Computed values

ordered PtGe0.5Si0.5 (Pmc21)
functional: MACE-MPA-0 (machine-learned potential)
remark: without LO-TO splitting
top zone-centre optical mode: 348 cm^-1

Cr1 La2 S6 Sc1 (P21/c)
functional: r2SCAN
separation of the two highest valence bands in the VBM spin channel: 0.06 eV

Co2 P1 S3 (P21)
functional: r2SCAN
11 component of the elastic stiffness tensor in Voigt notation: 333 GPa
12 component of the elastic stiffness tensor in Voigt notation: 49.0 GPa
13 component of the elastic stiffness tensor in Voigt notation: 47.1 GPa
22 component of the elastic stiffness tensor in Voigt notation: 266 GPa
23 component of the elastic stiffness tensor in Voigt notation: 88.3 GPa
33 component of the elastic stiffness tensor in Voigt notation: 247 GPa

Mg3Rh3CuGa2 (P-62m)
functional: r2SCAN
Ga quadrupolar coupling magnitude: 20.4 MHz
maximum gallium nuclear quadrupole resonance (NQR) frequency: 10.2 MHz

CoNiHg2 (P4/mmm)
functional: PBEsol
remark: not the ground state; doubtful: it relaxed to a cell whose proportions differ from the given one's by over 8%
lowest ω_opt(Γ) (< 0 if imaginary): 88.62 cm^-1

Bi2 Ca2 Eu2 O1 (I4/mmm)
functional: r2SCAN+rVV10
shortest Eu–O bond length: 2.42 Å
shortest Ca–O bond length: 2.77 Å
shortest Ca–Bi bond length: 3.20 Å

Zn2 Zr1 (P63/mmc)
functional: r2SCAN
shortest Zn–Zn distance: 2.48 Å
shortest Zr–Zn bond length: 2.85 Å

Y6Pt2C (P21/c)
functional: r2SCAN
modulus of rigidity (G): 24.2 GPa
modulus of elasticity in tension: 64.8 GPa
Poisson coefficient: 0.34
D_calc: 6.97 g/cm^3
bulk modulus of elasticity: 64.6 GPa
universal elastic anisotropy index: 0.90